According to r2SCAN+rVV10, the (010) surface of orthorhombic ordered Mg0.4Cd0.2Zn0.4Se (Imm2, orthorhombic) (MgSe termination above MgSe, from the bulk band edges) has an E_vac − E_CBM of 3.97 eV.
At the HSE level, the (100) surface of monoclinic Ge2 O7 Sr1 Zr1 (C2, monoclinic) (GeO termination above O, from the bulk band edges) shows an E_vac − E_CBM of 3.10 eV.
At the r²SCAN level, the (112) surface of tetragonal Ba1 F4 Pd1 (I4/mcm, tetragonal) (F termination above 2 F, from the bulk band edges) shows an E_vac − E_CBM of 4.15 eV.
At the HSE level, the (001) surface of monoclinic Ca1 O10 S3 (P21/c, monoclinic) (O (out of 3 O) termination above O, S, O, 2 O (out of 3 O), SO, O, O, CaO2, 2 S, CaO2, O, O, SO, 3 O, O, S, O, O, S, O, 3 O, SO and 2 O, from the bulk band edges) shows an E_vac − E_CBM of 2.83 eV.
At the HSE level, the (100) surface of gamma-LiIO3 (Li termination above O, from the bulk band edges) shows an E_vac − E_CBM of 2.23 eV.
At the GGA-PBEsol level, the (11-20) surface of rhombohedral Mg1 O3 Sn1 (R3c, rhombohedral) (5.3-Å-thick slab) shows an E_vac − E_CBM of 5.05 eV.
According to r2SCAN+rVV10, the (130) surface of orthorhombic Au1 Ba1 Se2 Te1 Y1 (Cmcm, orthorhombic) (Au termination above Ba, from the bulk band edges) has an E_vac − E_CBM of 2.70 eV.
At the r²SCAN level, the (100) surface of monoclinic O6 Si2 Sn1 (C2/c, monoclinic) (2 O termination above Si, from the bulk band edges) shows an E_vac − E_CBM of 4.63 eV.